First-principles data

Tc7H in R-3 was studied in DFT-r2SCAN, where its unit cell volume (hexagonal axes, 24 atoms) equals 305.8 Å³ and its volume per atom equals 12.74 Å³.